LaY$_3$O$_6$ (C2), point defect $\mathrm{V_{O}}$, direct coordinates 0.11 0.4 0.7, Wyckoff symbol 4c; hybrid DFT (HSE06) (remark: further charges may be stable); transition level above valence band (+2/+1) 3.03 eV; transition level below conduction band (+2/+1) 2.16 eV; transition level above valence band (+1/0) 4.07 eV; transition level below conduction band (+1/0) 1.12 eV